Calculated properties

At the PET-OMat-S+D3(BJ) (machine-learned potential) level, tetragonal bismuthyl chloride (P4/nmm, No. 129) shows a conventional cell volume (6 atoms) of 111.7 Å³.
At the r2SCAN level, vanadium monosulfide (P63/mmc, No. 194) shows a cell volume V (4 atoms) of 62.76 Å³.
According to PBEsol, aluminium oxide (Pbca, No. 61) has a conventional cell volume of 338.8 Å³, a number of formula units Z of 8 and a volume per atom of 8.471 Å³.
At the r2SCAN level, BaRuGa3 (Cmcm, No. 63) shows a unit-cell volume of 431.8 Å³ and a number of atoms in the cell of 20.
According to SCAN+rVV10, rocksalt cerium monoxide has a unit cell volume of 120.3 Å³ and a number of atoms in the cell of 8.
At the r2SCAN level, Y4Ga2SiSb (Cmcm, No. 63) shows a unit cell volume of 798.1 Å³ and a number of formula units Z of 4.
According to HISS, molybdenum monocarbide (Cmcm, No. 63) has a conventional cell volume (Z = 4) of 87.06 Å³.
According to HSE06, Rb2SBr4 (I4/mmm) has a unit cell volume (14 atoms) of 547.1 Å³.
At the HSE06+D3 level, D022 niobium trialuminide shows a volume of the conventional unit cell (8 atoms) of 120.1 Å³.
At the r2SCAN level, NbMn6RuAs2 (P4mm) shows a unit cell volume (10 atoms) of 148.1 Å³.
According to r2SCAN, KAg2F7 (C2) has a cell volume V of 315.8 Å³ and a number of atoms in the cell of 20.
According to r2SCAN, Sr2FeAuS4 (P42/mmc, No. 131) has a conventional cell volume of 415.4 Å³ and a number of atoms in the cell of 16.
At the r2SCAN level, FeNi2 (C2/m, No. 12) shows a unit cell volume of 132.1 Å³, a number of atoms in the cell of 12 and a volume per atom of 11.01 Å³.
According to PBE, CaBe2CS (P3m1, No. 156) has a unit-cell volume (Z = 1) of 64.78 Å³.
According to r2SCAN, ReAsBr (F-43m) has a conventional cell volume (Z = 16) of 1017 Å³.
According to HSE06, Sc2OSe2 (Pnma) has a cell volume (20 atoms) of 394.0 Å³.